DFT results

1. MgGaF5 (space group Immm): DFT-r2SCAN formation energy -3.23 eV per atom
2. TaWC (space group Cm): DFT-HSE06 formation energy -0.43 eV per atom
3. C16H12Br2CuN8 (space group P-1): r2SCAN+rVV10 formation energy 0.08 eV per atom
4. Nb3GaC2 (space group P63/mmc): DFT-r2SCAN formation energy -0.64 eV per atom